Simulation summary

At the r²SCAN level, Ir₅Ca₂Si₄ [Fmmm] shows a heat of formation of -0.86 eV/atom.
At the HSE06 level, MnZnO₂ [Pna2₁] shows a calculated energy gap of 2.21 eV.
According to r²SCAN, WMo8 [I4/mmm] (+2.4% biaxial strain in the (100) plane) (remark: without LO-TO splitting) has a highest-frequency Γ mode without LO–TO splitting of 262 1/cm.
At the r²SCAN+rVV10 level, Sm₂NBr₂Cl [C2/m] shows an average Bader volume per Sm atom of 17.5 Å^3, an average Bader volume per N atom of 17.7 Å^3, an average Bader volume per Br atom of 34.6 Å^3 and an average Bader volume per Cl atom of 26.8 Å^3.